First-principles data

tetragonal SmNaS2 (I4_1/amd)
functional: r2SCAN+rVV10
conventional cell volume (16 atoms): 368.2 Å³

trigonal Sn2SbI (P3m1)
functional: DFT (PBE)
conventional cell volume (4 atoms): 164.3 Å³

orthorhombic BiSbSe4 (Cmcm)
functional: r2SCAN meta-GGA
conventional cell volume (24 atoms): 839.6 Å³

tetragonal Al4AsSb3 (I-42m)
functional: r2SCAN meta-GGA
conventional cell volume (16 atoms): 442.2 Å³